According to r2SCAN+rVV10, YI2 (R3m) has a V/N of 35.9 Å³ per atom.